Simulation summary

r2SCAN gives PbTiO3 (P2/c) an elastic constant (C44) of 19.2 GPa, an elastic constant (C55) of 37.1 GPa, an elastic constant (C66) of 29.1 GPa, an elastic constant (C15) of 15.8 GPa, an elastic constant (C25) of -2.3 GPa and an elastic constant (C35) of 27.9 GPa.

r2SCAN predicts that tetragonal RhPt₃ intermetallic (I4/mmm, No. 139) has a volume of 15.0 Å³ per atom.

r2SCAN gives cubic V₆MnGa intermetallic (Pm3̄, No. 200) a plasma frequency of 2.74 eV, a rms Fermi velocity of 2.71 ×10⁵ m/s, a resistivity times mean free path of 19.1 ×10⁻¹⁶ Ω m² and a spin polarisation of current of -35 %.

r²SCAN+U predicts that monoclinic LaTi₃O₇ (lanthanum titanium oxide) (P2₁/m, No. 11) has a hole mass (along b) of 6.0 m_e and a hole mass (at 16° from a) of 30 m_e.